Simulation summary

Q: What does r²SCAN+SOC give for Ba₄Pt₂AuZn (P6̄m2, No. 187) (remark: doubtful: it includes the strain energy of another functional's geometry)?
A: The ΔHf is -0.6 eV/atom.

Q: What does r²SCAN give for Na₂Nb₄O₇(SeO₃)₄ (P1̄, No. 2)?
A: The calculated minimum direct energy gap is 3.03 eV.

Task: estimate the r²SCAN+U result for the (010) facet of BaVOF₄ (Fdd2, No. 43) (F termination above OF, from the bulk band edges).
Answer: CBM depth below vacuum 3.1 eV

Q: What does r²SCAN give for gamma-uranium trioxide (I4₁/amd, No. 141)?
A: The shear modulus μ is 40 GPa and the elastic modulus (E) is 103 GPa.

Task: estimate the r²SCAN result for InZr₄S₈ (F4̄3m, No. 216).
Answer: shear modulus μ 23.0 GPa, elastic modulus (E) 59.8 GPa, Poisson's ratio 0.30, mass density 4.06 g/cc, bulk modulus 50.3 GPa and AU 0.02

Q: What does HSE give for gold(III) oxide (Fdd2, No. 43) (temperature: 300)?
A: The maximum directional lattice thermal conductivity κ_lat at T = 300 K (BTE with HSE06 force constants) is 61.62 W m-1 K-1, the average isotopically pure lattice thermal conductivity at 300 K (BTE, HSE06) is 44.18 W m-1 K-1, the relative contribution of four-phonon processes to the scattering of heat-carrying modes at 300 K, from the Boltzmann transport equation with HSE06 is 4.4 %, the phonon mean free path at which the normalized cumulative κL reaches 0.5 (BTE with HSE06, T = 300 K) is 154.8 nm, the a-axis lattice thermal conductivity at 300 K (BTE, HSE06) is 61.62 W m-1 K-1 and the HSE06-BTE κl ∥ b at 300 K is 47.60 W m-1 K-1.

Task: estimate the r²SCAN+U result for In₃UI₇ (P1, No. 1).
Answer: mean net atomic charge of In from Bader analysis 0.66 e, mean net atomic charge of U from Bader analysis 2.03 e and mean net atomic charge of I from Bader analysis -0.57 e

Q: What does r²SCAN give for KLiAgPS₄ (I4̄, No. 82)?
A: The S-site Vzz is 18.9 ×10²¹ V/m², the EFG asymmetry (S) is 0.31, the magnitude of e²qQ/h at the S site is 31.8 MHz and the S NQR frequency ν_NQR (highest line) is 16.2 MHz.

Q: What does HSE give for Zr replacing Al in a-LaAlO₃ (mean over sites) (remark: this method failed its lab check; a learned potential made the glass)?
A: The donor level (0/+1) above Ev is 4.44 eV, the donor ionization energy (0/+1) is 0.83 eV, the acceptor ionization energy (−1/0) is 4.98 eV and the acceptor level (−1/0) below Ec is 0.29 eV.

Task: estimate the r²SCAN+rVV10 shifted to the HSE06 gap result for Cs₂RbGe₂Cl₇ (C2/m, No. 12).
Answer: refractive index along c* at a wavelength of 589 nm 2.05, refractive index for 589 nm light polarised parallel to the a-axis 2.09 and refractive index along the b axis at 589 nm 2.13

Q: What does r²SCAN give for Cm(CN₂)F (Cmcm, No. 63)?
A: The hole effective mass along b is 0.78 m0, the m*h,∥c is 1.1 m0 and the a-axis hole mass mh,a is 3.5 m0.

Q: What does r²SCAN give for Zr₂Nb₂Rh (I4/mmm, No. 139)?
A: The Zr-site Vzz is -1.21 ×10²¹ V/m², the EFG asymmetry (Zr) is 0.00, the magnitude of e²qQ/h at the Zr site is 5.13 MHz, the Zr NQR frequency ν_NQR (highest line) is 1.54 MHz, the Nb-site Vzz is 6.92 ×10²¹ V/m² and the EFG asymmetry (Nb) is 0.00.

Task: estimate the r²SCAN+D4 result for ordered GeSe₀.₅S₀.₅ (Pmc2₁, No. 26).
Answer: energy barrier for interlayer sliding 6.99 meV/Å² and barrier height for layer gliding (at the higher-barrier gap where there are two) 6.99 meV/Å²

Q: What does r²SCAN+rVV10 give for C₃H₅ClCu₂N₄S (C2/c, No. 15)?
A: The 11 component of the elastic stiffness tensor in Voigt notation is 71.2 GPa, the 12 component of the elastic stiffness tensor in Voigt notation is 19.7 GPa, the 13 component of the elastic stiffness tensor in Voigt notation is 19.9 GPa, the 22 component of the elastic stiffness tensor in Voigt notation is 31.7 GPa, the 23 component of the elastic stiffness tensor in Voigt notation is 23.8 GPa and the 33 component of the elastic stiffness tensor in Voigt notation is 58.1 GPa.

Task: estimate the HSE06 + spin-orbit coupling result for Ge/Si0.4375Ge0.5625 on Ge(001).
Answer: conduction band offset ΔEc (positive if lower in Ge) -0.274 eV, valence band offset ΔEv (positive if lower in Si₀.₄₃₇₅Ge₀.₅₆₂₅) 0.258 eV, calculated band gap of Ge 0.716 eV and calculated band gap of Si₀.₄₃₇₅Ge₀.₅₆₂₅ 0.699 eV

Q: What does r²SCAN give for the (112) facet of TiRhPtIn (I4̄m2, No. 119) (TiRhPtIn termination above TiRhPtIn)?
A: The half the trace of the surface stress tensor (tensile positive) is 2.9 N/m.